The point defect Tiᵢ in O₇₁.₄₃Ta₂₈.₅₇ glass (mean across sites) was studied in HSE06 (remark: this method failed its lab check; a learned potential made the glass; only 2 of 6 sites gave a value), where its effective correlation energy U for charge state +1 equals 0.89 eV.
Interstitial Fe in amorphous Si3N4 (mean over sites) was studied in HSE06 (remark: this method failed its lab check in oxides; a learned potential made the glass), where its effective correlation energy U for charge state +2 equals 2.40 eV and its effective correlation energy U for charge state +1 equals 0.90 eV.
Fe on Ti's site in amorphous TiO2 (mean over sites) was studied in HSE06 (remark: this method failed its lab check; a learned potential made the glass), where its effective correlation energy U for charge state -1 equals 2.03 eV.
Interstitial Ru in amorphous HfO2 (mean over sites) was studied in HSE06 (remark: this method failed its lab check; a learned potential made the glass), where its effective correlation energy U for charge state +3 equals 0.71 eV, its effective correlation energy U for charge state +2 equals 1.19 eV and its effective correlation energy U for charge state +1 equals 0.31 eV.